At the PBEsol with the coupling to phonons level, hexagonal NSiZr₂ (P6₃/mmc) shows an electronic specific heat coefficient γ of 5.96 mJ/(mol K²).
According to r²SCAN, orthorhombic CHf₃Ni (Cmcm) has an electric field gradient Vzz at Ni of 4.85 ×10²¹ V/m², a Ni quadrupolar asymmetry parameter ηQ of 0.86, a size of the Ni NMR quadrupolar coupling CQ of 19.0 MHz, a max. NQR freq. (Ni) of 10.6 MHz, an electric field gradient Vzz at C of 0.51 ×10²¹ V/m² and a C quadrupolar asymmetry parameter ηQ of 0.08.
According to r2SCAN+rVV10 with HSE06 band edges, trigonal BaMg₂P₂(101̄1)/zinc-blende ZnTe(100) has a hole barrier from BaMg₂P₂ into ZnTe of -0.28 eV and an electron barrier from ZnTe into BaMg₂P₂ of -0.56 eV.
According to r²SCAN, hexagonal CoMnSi (P6̄2m) has a ⟨q_Bader⟩(Mn) of 0.67 e, a ⟨q_Bader⟩(Co) of -0.40 e and a ⟨q_Bader⟩(Si) of -0.27 e.
According to r2SCAN+rVV10, tetragonal Ag₂AuSe₄Sn (I4̄2m) (remark: metallic, and in good metals electrons carry most of the heat) has a ratio of bulk modulus to shear modulus of 5.70, a compressional wave velocity of 3.19 km s⁻¹, a vt of 1.20 km s⁻¹, an average acoustic velocity of 1.36 km s⁻¹, a ΘD of 136 K and a κ_min of 0.35 W/(m K).
According to PBEsol+DMFT, cubic Mn₃Si (Pm3̄n) has a maximum long-time d-shell magnetic moment in the paramagnetic phase of 0.723 μB, a largest unscreened (instantaneous) d-shell local moment of 2.072 μB and a mass enhancement factor of 1.833.
At the r²SCAN level, Mg6Ge2Si (Immm) (at 600 K) shows a phonon frequency below which 50% of the heat is carried of 81 1/cm and a phonon frequency below which 90% of the heat is carried of 214 1/cm.
At the r2SCAN+rVV10 level, Nb2Se (P4/nmm) shows an interband part of Im ε(ω) at a photon energy of 3 eV of 14 and an interband part of Im ε(ω) at a photon energy of 5 eV of 12.
According to r²SCAN, ScAl7N8 (Cm) (at 300 K) has a median mean free path (MFP) of heat-conducting phonons of 270 nm, a median speed of heat-carrying phonons of 5.5 km s⁻¹ and a τ_median of heat-conducting phonons of 40 ps.
According to r²SCAN, Dion–Jacobson layered perovskite CsLaNb₂O₇ has a ratio of bulk modulus to shear modulus of 1.79, a compressional wave velocity of 5.14 km s⁻¹, a vt of 2.91 km s⁻¹, an average acoustic velocity of 3.23 km s⁻¹, a ΘD of 384 K and a κ_min of 0.97 W/(m K).
According to r²SCAN, an interstitial H atom in triclinic Al₇CaGd₇O₂₄Si (P1) has an interstitial hydrogen binding energy of -3.58 eV, a volume change on inserting one H atom of 3.4 Å^3 and a H-induced change in net cell magnetic moment (one atom added) of 1 μB.
At the r2SCAN+rVV10 level, Fm-3m BaF2(110) on P63/mmc BaAgSb(10-10), fit 2 shows a separation work of 0.314 J/m^2, a shortest nearest-neighbour distance across the interface of 2.37 Å and an interface dipole barrier of -0.870 eV.
At the r2SCAN+U level, CoFeSbO6 (P-31c) shows a density of states effective mass for electrons of 0.75 m_e, a 300 K effective density of conduction-band states NC of 1.6e+19 per cm³, an E(next same-spin CB) − E(lowest CB) of 0.06 eV, an energy of the opposite-spin conduction band minimum above the CBM of 0.70 eV, a mh* of 2.4 m_e and a density-of-states mass md* for holes of 3.5 m_e.
According to r2SCAN+rVV10 with HSE06 band edges, the Fe(110)/GaTe monolayer contact (remark: this method failed a lab check: a barrier's change between two contacts, against spectra) has an electron injection barrier of 0.636 eV and a hole injection barrier of 1.486 eV.
According to r²SCAN, a random substitutional alloy of Nb₀.₇₅Ta₂.₂₅B₄ (Immm) has a cell volume per atom of 10.3 Å^3/atom.
According to r2SCAN+SOC, monoclinic CsKLi₂S₄Zr (P2) has a formation energy from the elements of -1.62 eV atom⁻¹.
According to r²SCAN, monoclinic CuF₄Pd (P2₁/c) has a C11 of 110 GPa, a C12 of 39.4 GPa, a C13 of 28.6 GPa, a C22 of 54.1 GPa, a C23 of 37.8 GPa and a C33 of 42.6 GPa.
At the r²SCAN level, Y2Ni4ZnGe3 (P-4m2) shows a lightness in the CIE L*a*b* color space of 76, a CIELAB red-green coordinate a* of 2, a b* of 9 and a chroma C* of 9.
According to r²SCAN, a-ZrO₂ with a largely disordered Zr₃Ni overlayer, with 4.5 interfacial O atoms per nm² (remark: a learned potential made the glass; this method failed its lab check) has an EWF of 3.676 eV.
At the HSE06 + SOC level, CdSiAsP (I212121) shows a Seebeck tensor component Saa at 900 K without doping of -346 μV K⁻¹, an intrinsic b-axis thermopower at 900 K of -394 μV K⁻¹ and an undoped c-axis Seebeck coefficient at 900 K of -224 μV K⁻¹.
According to GW (G0W0 from r2SCAN), GaCl3 (P21/c) (at 8 GPa) has a theoretical energy band gap of 5.48 eV.
At the r2SCAN+rVV10 level, triclinic C₅H₁₁Cl₂NO₂PtS (P1) shows a ΔE_hull of 162 meV atom⁻¹, a cohesive energy of 4.21 eV atom⁻¹, a D_calc of 2.81 g/cm³ and a ΔEf with SOC of -0.445 eV atom⁻¹.
According to GGA-PBEsol, rhombohedral S₆SeSn₇ (R3̄) (ε_biax = +2.25% in the (112̄0) plane, all other strains zero) has an average nearest-neighbour interatomic distance of 2.878 Å, a shortest bond length from S to its first coordination sphere of 2.852 Å and a largest S–ligand distance in the first coordination shell of 2.992 Å.
At the r²SCAN level, Al in place of Ga or In at the interface of In0.5Ga0.5P on GaAs(001) (1.56×10¹⁴ per cm²) shows a segregation energy E_seg from the GaAs interior of -0.10 eV, a segregation energy E_seg from the In₀.₅Ga₀.₅P interior of 0.07 eV, a site-energy difference ΔE (In₀.₅Ga₀.₅P interior − GaAs interior) of -0.17 eV and a band offset shift (In₀.₅Ga₀.₅P − GaAs) of -0.01 eV.
At the DFT-LDA level, trigonal Ga₃InNSb₃ (P3m1) shows a N(E) within ~0.2 eV of EF of 0.256 states/eV per atom.
At the GGA-PBEsol level, a (110)-oriented surface of tetragonal PdRh₄Ti₅ (P4/mmm) (t_film = 8.2 Å) shows a N(E) within ~0.2 eV of EF of 0.992 states/eV per atom.
At the r2SCAN+rVV10 with HSE06 band edges level, a substitutional N impurity at the Se site in orthorhombic AuKSe (Cmcm) (in the growth environment that most promotes this defect) shows a defect formation energy of the +1 charge state for EF at the valence band edge of 3.82 eV, a defect formation energy of the 0 charge state for EF at the valence band edge of 3.71 eV and a defect formation energy of the -1 charge state for EF at the valence band edge of 5.34 eV.
At the r2SCAN+U level, tetragonal AlCa₃FeO₁₂SiZr₂ (I4̄2d) shows a ⟨q_Bader⟩(Ca) of 1.62 e, a ⟨q_Bader⟩(Fe) of 1.82 e, a ⟨q_Bader⟩(Al) of 2.56 e, a ⟨q_Bader⟩(Zr) of 2.69 e, a ⟨q_Bader⟩(Si) of 3.31 e and a ⟨q_Bader⟩(O) of -1.49 e.
At the r2SCAN+rVV10 level, triclinic AgSO₄·H₂O (P1̄) shows a formation energy from the elements of -1.07 eV atom⁻¹.
According to r2SCAN+rVV10, GdUTe6 (Amm2) has a Te 5s orbital occupancy per atom of 1.8, an occupied Te 5s band center relative to the Fermi level of -11.26 eV, a Te 5p orbital occupancy per atom of 4.2 and an occupied Te 5p band center relative to the Fermi level of -2.92 eV.
At the r²SCAN level, Ag6ZnSb (P4/mmm) shows an interband part of Im ε(ω) at a photon energy of 3 eV of 8.2 and an interband part of Im ε(ω) at a photon energy of 5 eV of 4.4.
According to r²SCAN, monoclinic Cu₃Zn₂ (C2/m) has a ⟨q_Bader⟩(Cu) of -0.12 e and a ⟨q_Bader⟩(Zn) of 0.18 e.